DFT results

## Cd2 Mg2 S1 Te3 (Cm)
DFT-HSE06 results
remark: doubtful: it includes the strain energy of another functional's geometry
mixing enthalpy with respect to Cm MgCdTe₂ and Cm MgCdS₂: 24.54 meV atom⁻¹